First-principles data

r2SCAN meta-GGA gives ScZr₂Mg₂ in #139 a volume of the unit cell of 227.9 Å³ and a number of atoms in the cell of 10.
r2SCAN meta-GGA gives SnAg₆Sr₂ in #164 a volume of the unit cell of 207.8 Å³ and a number of formula units Z of 1.
r2SCAN+D3(BJ)+SOC gives AlIn₂SbAs₂ in #8 a volume of the unit cell of 336.6 Å³ and a number of formula units Z of 2.
r2SCAN+rVV10 predicts that Bi₄TeSe₄S in #166 has a volume of the unit cell (hexagonal axes) of 883.8 Å³, a number of formula units Z of 3 and a volume per atom of 29.46 Å³.
HSE06 hybrid DFT gives dolomite-type MgSrC₂O₆ a volume of the unit cell (hexagonal axes) of 347.1 Å³ and a number of atoms in the cell of 30.
EAM (force field) predicts that CuCo in #129 has a volume of the unit cell of 46.06 Å³ and a number of atoms in the cell of 4.
r2SCAN+U+rVV10 predicts that MnNbOF5·4H2O in P21 has a volume of the unit cell of 396.8 Å³ and a number of atoms in the cell of 40.
MACE-MPA-0 (machine-learned potential) gives chalcopyrite AgInSe2 in I-42d a volume of the unit cell of 466.4 Å³ and a number of formula units Z of 4.
GFN1-xTB (tight binding) predicts that SnSi3 in P3m1 has a volume of the unit cell of 96.50 Å³ and a number of formula units Z of 1.
PET-MAD-S 1.6 (machine-learned potential) gives GaInAg₂Se₂Te₂ in #5 a volume of the unit cell of 468.2 Å³ and a number of atoms in the cell of 16.
HSEsol gives BaRa₂K₂O₄ in #166 a volume of the unit cell (hexagonal axes) of 581.6 Å³ and a number of formula units Z of 3.
PET-OMat-S (machine-learned potential) gives Ni₃Co₂V₄ in #42 a volume of the unit cell of 420.9 Å³ and a number of atoms in the cell of 36.